compound & symmetry & functional & remark & result \\
\hline
Cu3SiO3 & Pmma & DFT (r2SCAN) & - & total spin moment per formula unit 0.00 μB \\
Cu3PtTe2I3 & P3m1 & r2SCAN+rVV10 & - & net moment 0.00 μB/formula unit \\
iridium fluoride IrF$_{5}$ & C2/c & r2SCAN+rVV10 & - & net magnetic moment 0.00 μB per formula unit \\
LaMg$_{8}$Al$_{4}$ intermetallic & I4/mmm & DFT (r2SCAN) & - & magnetic moment per formula unit 0.00 μB \\
manganese iron arsenide MnFeAs & P$\bar{6}$2m & DFT (r2SCAN) & - & net magnetic moment 0.00 μB/formula unit \\
Mg$_{3}$B$_{4}$H$_{2}$ & P$\bar{3}$m1 & vdW-DF3-opt2 & - & total magnetic moment per formula unit 0.00 μB \\
mercury zinc telluride HgZnTe$_{2}$ & I$\bar{4}$2d & HSE06+D3 & - & magnetic moment per formula unit 0.00 μB \\
TeO$_{3}$ & R$\bar{3}$c & r2SCANh & - & net moment per formula unit 0.00 μB \\
Ca4Mn9O17 & C2 & DFT (r2SCAN) & another spin order may be lower & magnetic moment per formula unit 36.99 μB \\
NbVO$_{2}$F$_{3}$ & P$\bar{1}$ & DFT (r2SCAN) & - & magnetic moment 0.00 μB per formula unit \\
D022 VAl3 & I4/mmm & DFT (r2SCAN) & - & magnetic moment 0.00 μB/formula unit \\
CuPbAsS$_{3}$ & Pmn2$_{1}$ & r2SCAN+rVV10 & - & net magnetic moment 0.00 μB per formula unit \\